Calculated properties

At the DD-RSH-CAM level, a Se vacancy (VSe) in GaCuLa2Se5 [Cmc2_1] (on the 4a site, fractional coordinates 0, 0.31, 0.34) shows a charge-state transition level (0/2+) referenced to the VBM of 1.10 eV and a charge-state transition level (0/2+) under the CBM of 0.50 eV.

At the rSCAN level, Co3Ru3MoTa [P4mm] shows an average volume per atom of 12.9 Å³/atom.

At the r2SCAN+rVV10 level, Te-Si glass (23 at.% Si, balance Te) (remark: a learned potential made the glass) shows a vibrational specific heat (harmonic, T = 500 K) of 0.233 J g⁻¹ K⁻¹ and a vibrational specific heat (harmonic, T = 600 K) of 0.234 J g⁻¹ K⁻¹.

At the DFT-r2SCAN level, Ni2Zr3Hf2 [C2/m] shows a Re εr at 633 nm wavelength of -0.24 and an imaginary part of the dielectric constant at a wavelength of 633 nm of 23.

At the r2SCAN+rVV10 level, Ni2In3 (10-10) [P-3m1] deposited on Ti2AlC (0001) [P6_3/mmc] shows an ideal work of separation of 3.69 J m⁻², a minimum interfacial distance of 2.53 Å and a junction contact potential of -0.545 eV.

At the r2SCAN and r2SCAN+rVV10 level, AlZn2AgTe4 [I-42m] (remark: signs depend on the cell's orientation) shows a Pockels coefficient r41 of 3.91 pm/V and a Pockels coefficient r63 of 3.71 pm/V.

At the DFT-r2SCAN level, Al2CuNi9 [P4/mmm] shows a magnetic moment of 0.32 μB per atom.

At the HSE06 with r2SCAN's spin-orbit shift level, 1L-PtTeSe/1L-WSi2N4 shows a calculated energy gap of WSi2N4 of 2.730 eV and a calculated energy gap of PtTeSe of 1.131 eV.

At the r2SCAN + SOC level, GaSc3Li4S8 [R-3m] shows a depth of the split-off band below the valence-band maximum of 0.097 eV, a SOC-induced valence-band spin splitting of 0.00 meV, a spin-splitting parameter α of the valence band of 0.00 eV Å, an energy separation of the spin-split conduction bands of 0.00 meV and a conduction band spin splitting parameter αc of 0.00 eV Å.

According to DFT-r2SCAN, La2BaS4 [Cmcm] has an electronic band gap at the r2SCAN level without SOC of 1.97 eV.

According to DD-RSH-CAM, a N dopant on an O site (NO) in MgSr2Ge2O7 [P-42_1m] (2c (0, 0.5, 0.82)) has a charge-state transition level (2+/3+) referenced to the VBM of 1.04 eV, a charge-state transition level (2+/3+) under the CBM of 6.70 eV, a charge-state transition level (−/0) referenced to the VBM of 4.05 eV and a charge-state transition level (−/0) under the CBM of 3.69 eV.

According to DFT-r2SCAN, U2PaLi3S6 [C2/m] has a Pa 6d partial density of states at the Fermi level per eV per Pa atom of 0.11, a Pa 5f partial density of states at the Fermi level per eV per Pa atom of 1.18, a U 6d partial density of states at the Fermi level per eV per U atom of 0.33, a U 5f partial density of states at the Fermi level per eV per U atom of 0.37 and a S 3p partial density of states at the Fermi level per eV per S atom of 0.041.

At the DFT-HSE06 level, Pt2MgBaO6 [P-31m] (temperature: 300) shows a κL,c (300 K, BTE, HSE06) of 2.01 W/(m K).

According to DFT-r2SCAN, BiBa2Rb2Sb [P-4m2] has a conduction-band effective mass of 0.23 m₀.

At the r2SCAN+U level, Cr3MnLi4O8 [C2/m] shows a magnetic moment of 0.00 μB per atom.

According to DFT-r2SCAN, IrNiSi2 [Pmc2_1] has an unscreened free-carrier plasma energy ħω_p of 3.72 eV, a smallest principal Drude plasma energy ħω_p of 2.56 eV, an energy of the lowest plasmon mode of 21.30 eV, a percentage of solar radiation absorbed by an opaque slab of 53 %, a visible transmittance T_vis at a film thickness of 10 nm of 27 % and a bandwidth of hyperbolic dispersion of 0.00 eV.

According to r2SCAN+rVV10, C18H30Cl2O2P2PtS2 [P-1] has a first-neighbor distance r(Pt–Cl) of 2.32 Å.

At the DFT-r2SCAN level, CuRhCoTa [Pmmm] shows a formation energy of -0.23 eV per atom.

At the DFT (LDA) level, Cd3Al3Rh4Ir2 [Pmmm] shows a DOS near EF (about ±0.4 eV) of 0.430 states/eV per atom.

At the DFT-r2SCAN level, Au4AgCu [C2/m] shows a shear elastic modulus of 24.6 GPa, a Young modulus of 69.8 GPa, a Poisson ratio of 0.42, a density of 16 g cm⁻³, a bulk modulus of elasticity of 144 GPa and a universal elastic anisotropy index of 2.1.

According to Boltzmann equation in r2SCAN, FeSi-type RuGe has a κL anisotropy (max/min) at 300 K from the r²SCAN phonon BTE of 1.00, a r2SCAN BTE phonon thermal conductivity κph in the direction of poorest heat conduction at 300 K of 8.95 W/(m K), a mean relative phonon linewidth at 300 K (r2SCAN) of 0.7 % and an average κL at 300 K (BTE, r2SCAN) of 8.95 W/(m K).

According to DFT-r2SCAN, Al3La2Ge [R-3m] has an unscreened free-carrier plasma energy ħω_p of 3.39 eV, a smallest principal Drude plasma energy ħω_p of 3.16 eV, an energy of the lowest plasmon mode of 13.32 eV, a −ε1/ε2 at 633 nm of 0.06, a percentage of solar radiation absorbed by an opaque slab of 38 % and a visible transmittance T_vis at a film thickness of 10 nm of 17 %.

According to DFT-HSE06, GaZn2Ag4Mg [P4/mmm] (remark: doubtful: it relaxed to a cell whose proportions differ from the given one's by over 8%) has a formation energy of -0.09 eV per atom.

According to r2SCAN+U+rVV10, Fe(HF2)F2 [C2/c] has an average atomic basin volume of iron from Bader analysis of 7.3 Å3, an average atomic basin volume of hydrogen from Bader analysis of 0.8 Å3 and an average atomic basin volume of fluorine from Bader analysis of 13.8 Å3.